First-principles data

HSE06 hybrid DFT predicts that thortveitite-type Sc2Ge2O7 in C2/m has a unit cell volume (22 atoms) of 274.1 Å³ and a volume per atom of 12.46 Å³.

DFT (PBE) gives BiP in F-43m a unit cell volume of 278.6 Å³, a number of atoms in the cell of 8 and a volume per atom of 34.82 Å³.